{"compound": "FrCoF6", "space_group": "#2", "method": "r2SCAN+U shifted to the HSE06 gap", "onset of direct absorption at 1 per μm [eV]": 2.96, "calculated onset above band gap [eV]": 0.10, "onset of direct absorption at 10 per μm [eV]": 3.58, "direct absorption at 589 nm [per μm]": 0.00, "efficiency of an ideal solar cell 0.5 μm thick by direct absorption [%]": 4.4}
{"compound": "Ba3Bi2O8", "space_group": "#166", "method": "r2SCAN shifted to the HSE06 gap", "onset of direct absorption at 1 per μm [eV]": 2.98, "calculated onset above band gap [eV]": 0.04, "onset of direct absorption at 10 per μm [eV]": 3.55, "direct absorption at 589 nm [per μm]": 0.00, "efficiency of an ideal solar cell 0.5 μm thick by direct absorption [%]": 4.9}
{"compound": "Rb2PuCl5", "space_group": "#62", "method": "r2SCAN+rVV10 shifted to the HSE06 gap", "onset of direct absorption at 1 per μm [eV]": 3.55, "calculated onset above band gap [eV]": 0.07, "onset of direct absorption at 10 per μm [eV]": 6.12, "direct absorption at 589 nm [per μm]": 0.00, "efficiency of an ideal solar cell 0.5 μm thick by direct absorption [%]": 0.8}
{"compound": "C11H9F2N3O", "space_group": "#2", "method": "r2SCAN+rVV10 shifted to the HSE06 gap", "onset of direct absorption at 1 per μm [eV]": 4.50, "calculated onset above band gap [eV]": 0.02, "onset of direct absorption at 10 per μm [eV]": 4.80, "direct absorption at 589 nm [per μm]": 0.00, "efficiency of an ideal solar cell 0.5 μm thick by direct absorption [%]": 0.0}